monoclinic SrFe(PO4)F2 (space group P21/c, #14) (evaluated at temperature T = 300 K) was studied in r²SCAN+U, where its cubic anharmonicity of the forces at classical thermal amplitudes as a percentage of the harmonic term equals 14, its four-phonon scattering as a percentage of all scattering of heat-carrying phonons equals 20 and its coherence contribution to lattice thermal conductivity in percent equals 36.

trigonal BaCaCu2Zn2 (space group P-3m1, #164) was studied in r²SCAN, where its magnitude of CQ(Ca) equals 0.173 MHz, its highest nuclear quadrupole resonance frequency of calcium equals 0.037 MHz, its zz component of the Cu electric-field-gradient tensor in its principal axis system equals 2.73 ×10²¹ V/m², its asymmetry parameter of the electric field gradient at Cu equals 0.00, its magnitude of CQ(Cu) equals 14.5 MHz and its highest nuclear quadrupole resonance frequency of copper equals 7.25 MHz.

Within r²SCAN, trigonal In2Al4As5Bi (space group P3m1, #156) is found to have a calculated density of 4.887 g/cm³, a nearest-neighbor distance averaged over all atoms of 2.516 angstrom, a lattice parameter a of 4.178 angstrom, a c lattice constant of 20.71 angstrom and a ⟨d⟩ from the Bi site to its 4 NNs of 2.670 angstrom.

tetragonal MgPt5As (space group P4/mmm, #123) was studied in r²SCAN, where its phonon energy at which the cumulative resistivity at 77 K reaches 50% of its total equals 11 meV.

the lanthanum scandate/BaZrxSn1−xO3 (x = 0.5) heterojunction grown on LaScO3(001) was studied in a dielectric-dependent hybrid + SOC, where its hole barrier from LaScO3 into BaZr0.5Sn0.5O3 equals 0.600 eV, its theoretical Eg(LaScO3) equals 6.17 eV and its theoretical Eg(BaZr0.5Sn0.5O3) equals 6.82 eV.

tetragonal MgGa6Sn (space group P4/mmm, #123) was studied in r²SCAN, where its ⟨q_Bader⟩(Mg) equals 1.56 e, its ⟨q_Bader⟩(Ga) equals -0.28 e and its ⟨q_Bader⟩(Sn) equals 0.10 e.

Within r²SCAN+rVV10, a (11-20)-oriented surface of rhombohedral CdGa4As4S (space group R3m, #160) is found to have a surface IP of 5.35 eV.

hexagonal ScMn6Ge6 (space group P6/mmm, #191) was studied in r²SCAN, where its Ge 4p electron count per atom (filled states) equals 3.0 and its centroid of the occupied Ge 4p PDOS (EF = 0) equals -3.61 eV.

Within r²SCAN, hexagonal Hf6RhSb2 (space group P-62m, #189) is found to have a SC gap of 0.023 meV, a London length λL of 66 nm, a coherence length ξ of 2900 nm, an electronic heat capacity coefficient renormalised by electron-phonon coupling of 15 mJ/(K² mol of formula units), a density of states at the Fermi level for both spins of 0.50 per eV per atom and a ħω_p of 3.5 eV.

Within r²SCAN, monoclinic La3NiAu (space group C2/m, #12) is found to have a worst-axis ρ0λ of 38.9 ×10⁻¹⁶ Ω m² and a current spin polarisation P of -13 %.

cubic MnNiPtAl (space group F-43m, #216) was studied in r²SCAN, where its Im ε_inter at ħω = 0.5 eV equals 30, its Im ε_inter at ħω = 0.75 eV equals 15, its Im ε_inter at ħω = 1 eV equals 7.6, its Im ε_inter at ħω = 1.25 eV equals 6.4, its Im ε_inter at ħω = 1.5 eV equals 6.7 and its Im ε_inter at ħω = 2 eV equals 9.6.

GaAlSe3 (space group Cm) was studied in r²SCAN+rVV10, where its calculated density equals 4.48 g/cm³, its energy above the convex hull of competing phases equals 11 meV atom⁻¹ and its cohesive energy equals 3.81 eV per atom.

Within r²SCAN, hexagonal CaRh3Si2 (space group P6/mmm, #191) is found to have a formation energy per atom of -0.96 eV per atom.

tetragonal YIr4Si2 (space group P42/mnm, #136) was studied in r²SCAN, where its worst-axis ρ0λ equals 24.8 ×10⁻¹⁶ Ω m².

Within PBEsol, cubic NiGaP (space group F-43m, #216) (with the lattice vectors of NiAlP) is found to have a DOS within ~0.2 eV of EF of 0.284 states/eV per atom, an average band velocity magnitude at EF of 6.302 10⁵ m/s and a maximum atom-resolved spin moment of 0.000 μB.

Within r²SCAN, InO(OH) (space group P213) is found to have a magnitude of CQ(H) of 0.122 MHz and a highest nuclear quadrupole resonance frequency of hydrogen of 0.092 MHz.